PBEsol run on Rb₄RuO₄ (space group C2/m) finished: cell volume V = 375.3 Å³, number of formula units Z = 2
r2SCAN+rVV10 run on Ca₄CoHf₅Ti₅TaO₂₈ (space group P1) finished: cell volume V (44 atoms) = 500.3 Å³